DFT results

2H-SiGe was studied in vdW-DF, where its cell volume equals 92.99 Å³ and its number of formula units Z equals 2.
Within r²SCAN, RhMgF₆ [R3̄, rhombohedral] is found to have a unit cell volume (hexagonal axes, Z = 3) of 292.8 Å³.
Cu₂ClF [P4/mmm, tetragonal] was studied in r²SCAN (remark: doubtful), where its volume of the conventional unit cell (Z = 1) equals 55.47 Å³ and its volume per atom equals 13.87 Å³.
Within PBEsol, PbCa₃F₈ [Pm3̄m, cubic] is found to have a conventional cell volume (Z = 1) of 171.2 Å³.
La₇As₈ [R3̄, rhombohedral] was studied in r²SCAN, where its volume of the conventional unit cell (hexagonal axes, 45 atoms) equals 1351 Å³.
ordered InP₀.₆As₀.₄ [R3m, rhombohedral] was studied in PET-OMat-S (machine-learned potential), where its unit cell volume (hexagonal axes) equals 830.9 Å³ and its number of atoms in the cell equals 30.
Within PBE0, CaOHF [P2₁/m, monoclinic] is found to have a unit cell volume (8 atoms) of 92.24 Å³.
β-dimolybdenum nitride was studied in SevenNet-l3i5 (machine-learned potential), where its unit cell volume equals 146.8 Å³, its number of atoms in the cell equals 12 and its volume per atom equals 12.23 Å³.
Within r²SCAN, TaK₂SbO₆ [P4/mmm, tetragonal] is found to have a cell volume (Z = 1) of 126.0 Å³ and a volume per atom of 12.60 Å³.
Within MS-PBEl, TlFe₂S₂ [I4/mmm, tetragonal] is found to have a volume of the unit cell (10 atoms) of 175.5 Å³.
Within HSE06, Sn2Te5 [C2/m] is found to have a cell volume V of 513.3 Å³ and a number of formula units Z of 2.
InLuLa₆ [Fm3̄m, cubic] was studied in r²SCAN, where its unit-cell volume equals 1082 Å³, its number of formula units Z equals 4 and its volume per atom equals 33.80 Å³.
Within SevenNet-0 (machine-learned potential), SnTi3CGe3 [P3m1] is found to have a volume of the unit cell of 147.6 Å³, a number of formula units Z of 1 and a volume per atom of 18.45 Å³.
Within r²SCAN, zinc-blende boron phosphide is found to have a volume of the conventional unit cell of 93.28 Å³ and a number of atoms in the cell of 8.
Within PET-OMat-S (machine-learned potential), Sc3Al2N5 [Immm] is found to have a unit cell volume of 208.8 Å³ and a number of formula units Z of 2.
Within r²SCAN+rVV10, HfGe4Bi5 [Pm] is found to have a volume of the unit cell of 2222 Å³ and a number of atoms in the cell of 80.
AlW₆Ta [R3̄m, rhombohedral] was studied in HSE06, where its conventional cell volume (hexagonal axes, 24 atoms) equals 381.7 Å³.
Within r²SCAN, TiNb2Sn [F-43m] is found to have a unit-cell volume of 291.8 Å³, a number of formula units Z of 4 and a volume per atom of 18.24 Å³.
Rh₇Sc₄Si₆ [I4/mmm, tetragonal] was studied in r²SCAN, where its unit cell volume equals 536.2 Å³ and its number of atoms in the cell equals 34.
Within r²SCAN, CdSr₂H₆ [P3̄m1, trigonal] is found to have a unit-cell volume of 113.2 Å³ and a number of formula units Z of 1.
Within PBEsol, In2Ga2Sb3As [Pm] is found to have a unit cell volume of 240.0 Å³, a number of formula units Z of 1 and a volume per atom of 30.00 Å³.
NiMnSb₆ [C2/m, monoclinic] was studied in r²SCAN, where its conventional cell volume (Z = 4) equals 817.9 Å³ and its volume per atom equals 25.56 Å³.
AlGaRh₄Sc₂ [P4/mmm, tetragonal] was studied in PBEsol, where its cell volume V equals 116.3 Å³ and its number of formula units Z equals 1.
Within r²SCAN+D4, KNa2H3F6 [C2/m] is found to have a cell volume of 312.1 Å³ and a number of atoms in the cell of 24.